First-principles data

CaIn$_{6}$Tm in P4/mmm; DFT-r2SCAN; unit cell volume (Z = 1): 197.4 Å³
Al$_{2}$As$_{2}$InP in Imm2; DFT-PBE; unit cell volume (Z = 2): 292.7 Å³; volume per atom: 24.39 Å³
Al$_{5}$Mo$_{2}$Ti$_{7}$ in R$\bar{3}$m; DFT-PBE; unit cell volume (hexagonal axes, Z = 3): 675.8 Å³
B2 AgSc in Pm$\bar{3}$m; DFT-PBEsol; unit cell volume: 38.78 Å³; number of formula units Z: 1; volume per atom: 19.39 Å³
I$_{3}$Zr in Pmmn; PET-MAD (a learned potential that was trained on r2SCAN), at its own relaxed structure and not DFT's; unit cell volume: 649.9 Å³; number of formula units Z: 4; volume per atom: 40.62 Å³
B$_{4}$HfMn in Cmmm; DFT-r2SCAN; unit cell volume (Z = 4): 210.2 Å³; volume per atom: 8.760 Å³
Ga$_{2}$Se$_{5}$ in C2/m; vdW-DF-cx; unit cell volume (Z = 2): 338.9 Å³
GaO$_{3}$Sc in R$\bar{3}$; DFT-r2SCAN; unit cell volume (hexagonal axes): 319.1 Å³; number of formula units Z: 6
Si; PET-OMAD-S (machine-learned potential); unit cell volume (8 atoms): 160.4 Å³; volume per atom: 20.05 Å³
Cu$_{2}$NiSn in F$\bar{4}$3m; PET-OMat-S (machine-learned potential); unit cell volume (16 atoms): 221.4 Å³; volume per atom: 13.84 Å³
C$_{34}$H$_{30}$O$_{8}$ in P$\bar{1}$; r2SCAN+rVV10; unit cell volume: 680.4 Å³; number of atoms in the cell: 72
Hf$_{3}$O$_{8}$Ti in Cmmm; DFT (LDA); unit cell volume: 274.9 Å³; number of formula units Z: 2
H4NF in P63mc; DFT (LDA); unit cell volume: 112.8 Å³; number of atoms in the cell: 12
Hg$_{3}$Pt$_{3}$Sc$_{2}$Zr in Amm2; HSE12; unit cell volume: 345.3 Å³; number of atoms in the cell: 18
Ga$_{2}$O$_{2}$Sc$_{5}$Y in Amm2; DFT-PBEsol; unit cell volume (Z = 2): 336.6 Å³; volume per atom: 16.83 Å³
HfZr3Ga4 in Cm; SG4; unit cell volume (16 atoms): 298.4 Å³
SbInS3 in R3c; DFT-PBEsol; unit cell volume (hexagonal axes, Z = 6): 724.5 Å³; volume per atom: 24.15 Å³
Ba$_{3}$P$_{14}$ in P$\bar{1}$; r2SCAN+rVV10; unit cell volume (17 atoms): 451.5 Å³
Bi$_{2}$Pd in P31m; DFT-PBE; unit cell volume: 243.2 Å³; number of formula units Z: 3
Au$_{3}$Ge in Pmmn; PET-OMat-S (machine-learned potential); unit cell volume: 145.1 Å³; number of formula units Z: 2; volume per atom: 18.14 Å³
AsCHf$_{2}$ in P6$_{3}$/mmc; DFT-r2SCAN; unit cell volume: 126.7 Å³; number of formula units Z: 2
Br$_{2}$Hg$_{3}$Se$_{2}$ in C2/m; DFT-r2SCAN; unit cell volume (Z = 8): 1692 Å³
CaLaAuGa in P42/mmc; DFT-r2SCAN; unit cell volume: 205.3 Å³; number of atoms in the cell: 8
Al$_{2}$CdPd$_{9}$ in P$\bar{3}$m1; DFT-HSE06; unit cell volume (12 atoms): 180.3 Å³